Simulation summary

Al2Fe3Ge (P-3m1) by PBEsol -> stiffness matrix element C13 106.1 GPa, stiffness matrix element C33 395.7 GPa, stiffness matrix element C44 105.1 GPa, largest local spin magnetic moment μ_spin 0.402 Bohr magnetons, ν (Hill average) 0.257, longitudinal sound velocity vl (polycrystalline) 7.120 km/s
InSc3O6 (P-3m1) by PBEsol -> stiffness matrix element C13 101.2 GPa, stiffness matrix element C33 246.5 GPa, stiffness matrix element C44 70.59 GPa, ν (Hill average) 0.332, longitudinal sound velocity vl (polycrystalline) 7.427 km/s, transverse wave speed cT in a polycrystalline solid 3.727 km/s
Mg2Zn3STe4 (R3m) by PBEsol -> stiffness matrix element C13 28.79 GPa, stiffness matrix element C33 83.93 GPa, stiffness matrix element C44 16.68 GPa, ν (Hill average) 0.316, longitudinal sound velocity vl (polycrystalline) 3.970 km/s, transverse wave speed cT in a polycrystalline solid 2.058 km/s
Cs2HgPbSe4 (I-4) by SOGGA11 -> stiffness matrix element C13 10.17 GPa, stiffness matrix element C33 16.23 GPa, stiffness matrix element C44 7.80 GPa, ν (Hill average) 0.322, longitudinal sound velocity vl (polycrystalline) 2.182 km/s, transverse wave speed cT in a polycrystalline solid 1.119 km/s
AgBa2LiP2 (P-6m2) by PBEsol -> stiffness matrix element C13 29.14 GPa, stiffness matrix element C33 74.59 GPa, stiffness matrix element C44 33.01 GPa, ν (Hill average) 0.225, longitudinal sound velocity vl (polycrystalline) 4.398 km/s, transverse wave speed cT in a polycrystalline solid 2.620 km/s
VMoSe2Te2 (P3m1) by rVV10 -> stiffness matrix element C13 13.46 GPa, stiffness matrix element C33 51.33 GPa, stiffness matrix element C44 9.74 GPa, largest local spin magnetic moment μ_spin 0.877 Bohr magnetons, ν (Hill average) 0.272
BiCaBaPO6 (R3) by PBEsol -> stiffness matrix element C13 83.78 GPa, stiffness matrix element C33 232.3 GPa, stiffness matrix element C44 41.19 GPa, ν (Hill average) 0.331, longitudinal sound velocity vl (polycrystalline) 5.561 km/s, transverse wave speed cT in a polycrystalline solid 2.798 km/s
Cd6SeTe5 (P-4m2) by PBEsol -> stiffness matrix element C13 37.03 GPa, stiffness matrix element C33 53.02 GPa, stiffness matrix element C44 19.79 GPa, ν (Hill average) 0.350, longitudinal sound velocity vl (polycrystalline) 3.263 km/s, transverse wave speed cT in a polycrystalline solid 1.566 km/s
CsBe4As3 (P4/mmm) by PBEsol -> stiffness matrix element C13 24.13 GPa, stiffness matrix element C33 76.51 GPa, stiffness matrix element C44 34.65 GPa, ν (Hill average) 0.205, longitudinal sound velocity vl (polycrystalline) 4.683 km/s, transverse wave speed cT in a polycrystalline solid 2.851 km/s
ordered FeSi0.5Ge0.5 (P4/mmm) by PBEsol -> stiffness matrix element C13 137.7 GPa, stiffness matrix element C33 426.8 GPa, stiffness matrix element C44 62.37 GPa, ν (Hill average) 0.332, longitudinal sound velocity vl (polycrystalline) 6.597 km/s, transverse wave speed cT in a polycrystalline solid 3.309 km/s
SnZr2 (I4/mmm) by PBEsol -> stiffness matrix element C13 82.93 GPa, stiffness matrix element C33 141.1 GPa, stiffness matrix element C44 73.44 GPa, ν (Hill average) 0.315
ZrRh2Cu (P4/mmm) by PBEsol -> stiffness matrix element C13 172.0 GPa, stiffness matrix element C33 291.1 GPa, stiffness matrix element C44 110.2 GPa, ν (Hill average) 0.309, longitudinal sound velocity vl (polycrystalline) 5.634 km/s, transverse wave speed cT in a polycrystalline solid 2.959 km/s
AuPtNb2 (I4/mmm) by PBEsol -> stiffness matrix element C13 188.5 GPa, stiffness matrix element C33 348.0 GPa, stiffness matrix element C44 144.7 GPa, direction-averaged Drude plasma frequency 6.215 eV, in-plane Drude plasma frequency 6.451 eV, Drude plasma energy ħω_p along the c axis 5.712 eV
Co4LaCaAs4 (P4/mmm) by PBEsol -> stiffness matrix element C13 91.77 GPa, stiffness matrix element C33 105.9 GPa, stiffness matrix element C44 69.85 GPa, largest local spin magnetic moment μ_spin 0.665 Bohr magnetons, ν (Hill average) 0.295, longitudinal sound velocity vl (polycrystalline) 4.861 km/s
HgMgLi2F6 (R3) by PBEsol -> stiffness matrix element C13 31.99 GPa, stiffness matrix element C33 72.25 GPa, stiffness matrix element C44 21.31 GPa, ν (Hill average) 0.307, longitudinal sound velocity vl (polycrystalline) 4.040 km/s, transverse wave speed cT in a polycrystalline solid 2.133 km/s
Bi2S2Se (R3m) by rev-vdW-DF2 -> stiffness matrix element C13 21.06 GPa, stiffness matrix element C33 37.78 GPa, stiffness matrix element C44 21.70 GPa, ν (Hill average) 0.241
Sn2PtSe6 (R-3) by r2SCAN+D3(BJ) -> stiffness matrix element C13 16.01 GPa, stiffness matrix element C33 25.44 GPa, stiffness matrix element C44 10.10 GPa, ν (Hill average) 0.239
PtPd2 (I4/mmm) by r²SCAN -> stiffness matrix element C13 191.6 GPa, stiffness matrix element C33 251.4 GPa, stiffness matrix element C44 64.44 GPa, ν (Hill average) 0.390, longitudinal sound velocity vl (polycrystalline) 4.342 km/s, transverse wave speed cT in a polycrystalline solid 1.842 km/s